DFT results

Crystal, Symmetry, System, Functional, Remark, Result
UBa2Na2O2S4, P-1, -, r2SCAN meta-GGA, -, mean Bader charge (Na) 0.87 e; mean Bader charge (Ba) 1.53 e; mean Bader charge (U) 2.58 e; mean Bader charge (O) -1.12 e; mean Bader charge (S) -1.28 e
In3TlBa4Sb4, Cm, -, AK13, doubtful, mean electron effective mass 0.62 m_e
InCuHf, P63mc, -, r2SCAN meta-GGA, -, absorption of a small sphere in water (400 to 700 nm) 13 μm²/μm³; absorption of a small sphere in water (700 to 1350 nm) 4.3 μm²/μm³
(001)-oriented Cr2W surface, I4/mmm, 4.4-Å-thick slab, GGA-PBEsol, -, surface energy 3.72 J/m2